DFT results

According to r2SCAN, Gd₂CoSn₄ in Amm2, #38 has a Gd spin moment magnitude (with SOC) of 7.14 μB and a Co spin moment magnitude (with SOC) of 0.86 μB.